DFT results

Q: What does r2SCAN + spin-orbit coupling give for negative charge carriers (e⁻) in HPC-Bi₂O₃?
A: The S at carrier concentration 1e+18 cm⁻³ and T = 900 K is -632 uV/K, the S at carrier concentration 1e+19 cm⁻³ and T = 900 K is -436 uV/K, the S at carrier concentration 1e+20 cm⁻³ and T = 900 K is -251 uV/K and the S at carrier concentration 1e+21 cm⁻³ and T = 900 K is -103 uV/K.

Task: estimate the HSE06 + spin-orbit coupling result for negative charge carriers (e⁻) in Sr₂CaMoO₆ (Fm3̄m).
Answer: S at carrier concentration 1e+18 cm⁻³ and T = 900 K -764 uV/K, S at carrier concentration 1e+19 cm⁻³ and T = 900 K -566 uV/K, S at carrier concentration 1e+20 cm⁻³ and T = 900 K -369 uV/K and S at carrier concentration 1e+21 cm⁻³ and T = 900 K -179 uV/K

Task: estimate the r2SCAN + spin-orbit coupling result for p-type carriers in cubic Ag₂O (Pn3̄m) (remark: The undoped crystal's own electrons and holes change the coefficient by 10 μV/K or more up to 10¹⁹ per cm³ at 300 K, up to 10²⁰ at 600 K and up to 10²⁰ at 900 K, and the second set's often at heavier doping and lower temperature too. Those values, of which some even have their sign reversed, hang on the gap, and on giving electrons and holes the same relaxation time. r2SCAN usually makes a gap too narrow. HSE06 gives these bands a gap of 0.99 eV).
Answer: S at carrier concentration 1e+18 cm⁻³ and T = 900 K -61 uV/K, S at carrier concentration 1e+19 cm⁻³ and T = 900 K -41 uV/K, S at carrier concentration 1e+20 cm⁻³ and T = 900 K 144 uV/K and S at carrier concentration 1e+21 cm⁻³ and T = 900 K 168 uV/K

Task: estimate the HSE06 hybrid DFT result for holes in ErSeI (Pmmn).
Answer: S at carrier concentration 1e+18 cm⁻³ and T = 900 K 721 uV/K, S at carrier concentration 1e+19 cm⁻³ and T = 900 K 523 uV/K, S at carrier concentration 1e+20 cm⁻³ and T = 900 K 328 uV/K and S at carrier concentration 1e+21 cm⁻³ and T = 900 K 152 uV/K

Task: estimate the HSE06 + spin-orbit coupling result for negative charge carriers (e⁻) in CdBeSe₂ (I4̄2d).
Answer: S at carrier concentration 1e+18 cm⁻³ and T = 900 K -426 uV/K, S at carrier concentration 1e+19 cm⁻³ and T = 900 K -235 uV/K and S at carrier concentration 1e+20 cm⁻³ and T = 900 K -87 uV/K

Q: What does r2SCAN + spin-orbit coupling give for p-type carriers in Ca₂GaGeP (P2₁/m) (remark: The undoped crystal's own electrons and holes change the coefficient by 10 μV/K or more up to 10¹⁹ per cm³ at 300 K, up to 10¹⁹ at 600 K and up to 10²⁰ at 900 K, and the second set's often at heavier doping and lower temperature too. Those values hang on the gap, and on giving electrons and holes the same relaxation time. r2SCAN usually makes a gap too narrow. HSE06 gives these bands a gap of 0.34 eV)?
A: The S at carrier concentration 1e+18 cm⁻³ and T = 900 K is 37 uV/K, the S at carrier concentration 1e+19 cm⁻³ and T = 900 K is 48 uV/K and the S at carrier concentration 1e+20 cm⁻³ and T = 900 K is 102 uV/K.

Q: What does r2SCAN + spin-orbit coupling give for p-type carriers in Cu₃SbS₄ (Pmn2₁) (remark: The undoped crystal's own electrons and holes change the coefficient by 10 μV/K or more up to 10²⁰ per cm³ at 300 K, up to 10²⁰ at 600 K and up to 10²¹ at 900 K, and the second set's often at heavier doping and lower temperature too. Those values, of which some even have their sign reversed, hang on the gap, and on giving electrons and holes the same relaxation time. r2SCAN usually makes a gap too narrow. HSE06 gives these bands a gap of 0.49 eV)?
A: The S at carrier concentration 1e+18 cm⁻³ and T = 900 K is -6 uV/K, the S at carrier concentration 1e+19 cm⁻³ and T = 900 K is -3 uV/K, the S at carrier concentration 1e+20 cm⁻³ and T = 900 K is 34 uV/K and the S at carrier concentration 1e+21 cm⁻³ and T = 900 K is 133 uV/K.

Q: What does r2SCAN + spin-orbit coupling give for p-type carriers in cementite-type Pd₃Si (remark: The undoped crystal's own electrons and holes change the coefficient by 10 μV/K or more up to 10²¹ per cm³ at 300 K, up to 10²¹ at 600 K and up to 10²¹ at 900 K, and the second set's often at heavier doping and lower temperature too. Those values, of which some even have their sign reversed, hang on the overlap, and on giving electrons and holes the same relaxation time)?
A: The S at carrier concentration 1e+18 cm⁻³ and T = 900 K is 4 uV/K, the S at carrier concentration 1e+19 cm⁻³ and T = 900 K is 4 uV/K, the S at carrier concentration 1e+20 cm⁻³ and T = 900 K is 5 uV/K and the S at carrier concentration 1e+21 cm⁻³ and T = 900 K is 15 uV/K.

Q: What does HSE06 + spin-orbit coupling give for holes in Y3IrO6 (R-3) (remark: The holes are so heavy that they may hop rather than move in bands, which the calculation assumes)?
A: The S at carrier concentration 1e+18 cm⁻³ and T = 900 K is 771 uV/K, the S at carrier concentration 1e+19 cm⁻³ and T = 900 K is 573 uV/K, the S at carrier concentration 1e+20 cm⁻³ and T = 900 K is 374 uV/K and the S at carrier concentration 1e+21 cm⁻³ and T = 900 K is 166 uV/K.

Task: estimate the r2SCAN + spin-orbit coupling result for p-type carriers in Zr₃O₃N₂ (Cm).
Answer: S at carrier concentration 1e+18 cm⁻³ and T = 900 K 763 uV/K, S at carrier concentration 1e+19 cm⁻³ and T = 900 K 565 uV/K, S at carrier concentration 1e+20 cm⁻³ and T = 900 K 366 uV/K and S at carrier concentration 1e+21 cm⁻³ and T = 900 K 165 uV/K

Task: estimate the HSE06 + spin-orbit coupling result for electrons in Ag2Ta4O11 (R-3c).
Answer: S at carrier concentration 1e+18 cm⁻³ and T = 900 K -714 uV/K, S at carrier concentration 1e+19 cm⁻³ and T = 900 K -516 uV/K, S at carrier concentration 1e+20 cm⁻³ and T = 900 K -322 uV/K and S at carrier concentration 1e+21 cm⁻³ and T = 900 K -141 uV/K

Q: What does HSE06 + spin-orbit coupling give for electrons in Y2O2(CN2) (P-3m1)?
A: The S at carrier concentration 1e+18 cm⁻³ and T = 900 K is -627 uV/K, the S at carrier concentration 1e+19 cm⁻³ and T = 900 K is -429 uV/K, the S at carrier concentration 1e+20 cm⁻³ and T = 900 K is -240 uV/K and the S at carrier concentration 1e+21 cm⁻³ and T = 900 K is -105 uV/K.

Task: estimate the HSE06 + spin-orbit coupling result for holes in Mg2CdSeS2 (Cmc21).
Answer: S at carrier concentration 1e+18 cm⁻³ and T = 900 K 783 uV/K, S at carrier concentration 1e+19 cm⁻³ and T = 900 K 584 uV/K, S at carrier concentration 1e+20 cm⁻³ and T = 900 K 388 uV/K and S at carrier concentration 1e+21 cm⁻³ and T = 900 K 202 uV/K

Q: What does HSE06 + spin-orbit coupling give for p-type carriers in zinc-blende CdSe (F4̄3m)?
A: The S at carrier concentration 1e+18 cm⁻³ and T = 900 K is 668 uV/K, the S at carrier concentration 1e+19 cm⁻³ and T = 900 K is 470 uV/K, the S at carrier concentration 1e+20 cm⁻³ and T = 900 K is 279 uV/K and the S at carrier concentration 1e+21 cm⁻³ and T = 900 K is 129 uV/K.

Task: estimate the r2SCAN + spin-orbit coupling result for p-type carriers in AuInSe₂ (I4̄2m).
Answer: S at carrier concentration 1e+18 cm⁻³ and T = 900 K 727 uV/K, S at carrier concentration 1e+19 cm⁻³ and T = 900 K 529 uV/K, S at carrier concentration 1e+20 cm⁻³ and T = 900 K 332 uV/K and S at carrier concentration 1e+21 cm⁻³ and T = 900 K 140 uV/K

Task: estimate the r2SCAN + spin-orbit coupling result for negative charge carriers (e⁻) in HfSnS₃ (Pnma).
Answer: S at carrier concentration 1e+18 cm⁻³ and T = 900 K -682 uV/K, S at carrier concentration 1e+19 cm⁻³ and T = 900 K -490 uV/K, S at carrier concentration 1e+20 cm⁻³ and T = 900 K -292 uV/K and S at carrier concentration 1e+21 cm⁻³ and T = 900 K -105 uV/K

Task: estimate the r2SCAN + spin-orbit coupling result for p-type carriers in Si₃As₄ (P4̄3m) (remark: The undoped crystal's own electrons and holes change the coefficient by 10 μV/K or more up to 10¹⁸ per cm³ at 600 K and up to 10¹⁹ at 900 K, and the second set's often at heavier doping and lower temperature too. Those values hang on the gap, and on giving electrons and holes the same relaxation time. r2SCAN usually makes a gap too narrow. HSE06 gives these bands a gap of 0.92 eV).
Answer: S at carrier concentration 1e+18 cm⁻³ and T = 900 K 74 uV/K, S at carrier concentration 1e+19 cm⁻³ and T = 900 K 430 uV/K, S at carrier concentration 1e+20 cm⁻³ and T = 900 K 365 uV/K and S at carrier concentration 1e+21 cm⁻³ and T = 900 K 181 uV/K

Task: estimate the r2SCAN + spin-orbit coupling result for negative charge carriers (e⁻) in Ba₃Sr₂CaTe₆ (C2/m).
Answer: S at carrier concentration 1e+18 cm⁻³ and T = 900 K -629 uV/K, S at carrier concentration 1e+19 cm⁻³ and T = 900 K -431 uV/K, S at carrier concentration 1e+20 cm⁻³ and T = 900 K -238 uV/K and S at carrier concentration 1e+21 cm⁻³ and T = 900 K -81 uV/K

Q: What does r2SCAN + spin-orbit coupling give for electrons in BaLaAgTeS2 (Cmcm)?
A: The S at carrier concentration 1e+18 cm⁻³ and T = 900 K is -643 uV/K, the S at carrier concentration 1e+19 cm⁻³ and T = 900 K is -445 uV/K, the S at carrier concentration 1e+20 cm⁻³ and T = 900 K is -250 uV/K and the S at carrier concentration 1e+21 cm⁻³ and T = 900 K is -79 uV/K.

Task: estimate the r2SCAN + spin-orbit coupling result for holes in Y3In3HfSe8 (R-3m) (remark: The undoped crystal's own electrons and holes change the coefficient by 10 μV/K or more up to 10¹⁸ per cm³ at 600 K and up to 10¹⁹ at 900 K, and the second set's often at heavier doping and lower temperature too. Those values hang on the gap, and on giving electrons and holes the same relaxation time. r2SCAN usually makes a gap too narrow. HSE06 gives these bands a gap of 0.60 eV).
Answer: S at carrier concentration 1e+18 cm⁻³ and T = 900 K 125 uV/K, S at carrier concentration 1e+19 cm⁻³ and T = 900 K 200 uV/K and S at carrier concentration 1e+20 cm⁻³ and T = 900 K 117 uV/K

Task: estimate the HSE06 + spin-orbit coupling result for electrons in AuTe2I (Pmma).
Answer: S at carrier concentration 1e+18 cm⁻³ and T = 900 K 18 uV/K, S at carrier concentration 1e+19 cm⁻³ and T = 900 K 16 uV/K, S at carrier concentration 1e+20 cm⁻³ and T = 900 K -5 uV/K and S at carrier concentration 1e+21 cm⁻³ and T = 900 K -82 uV/K

Task: estimate the r2SCAN + spin-orbit coupling result for electrons in In2TeSe2 (I41md).
Answer: S at carrier concentration 1e+18 cm⁻³ and T = 900 K -457 uV/K, S at carrier concentration 1e+19 cm⁻³ and T = 900 K -268 uV/K and S at carrier concentration 1e+20 cm⁻³ and T = 900 K -138 uV/K

Task: estimate the r2SCAN + spin-orbit coupling result for p-type carriers in Pb₂Te₃ (C2/c) (remark: The undoped crystal's own electrons and holes change the coefficient by 10 μV/K or more up to 10¹⁸ per cm³ at 300 K, up to 10¹⁹ at 600 K and up to 10²⁰ at 900 K, and the second set's often at heavier doping and lower temperature too. Those values hang on the gap, and on giving electrons and holes the same relaxation time. r2SCAN usually makes a gap too narrow. HSE06 gives these bands a gap of 0.42 eV).
Answer: S at carrier concentration 1e+18 cm⁻³ and T = 900 K 12 uV/K, S at carrier concentration 1e+19 cm⁻³ and T = 900 K 59 uV/K, S at carrier concentration 1e+20 cm⁻³ and T = 900 K 225 uV/K and S at carrier concentration 1e+21 cm⁻³ and T = 900 K 102 uV/K

Q: What does HSE06 + spin-orbit coupling give for p-type carriers in spinel MgSc₂Se₄ (Fd3̄m)?
A: The S at carrier concentration 1e+18 cm⁻³ and T = 900 K is 656 uV/K, the S at carrier concentration 1e+19 cm⁻³ and T = 900 K is 458 uV/K, the S at carrier concentration 1e+20 cm⁻³ and T = 900 K is 264 uV/K and the S at carrier concentration 1e+21 cm⁻³ and T = 900 K is 105 uV/K.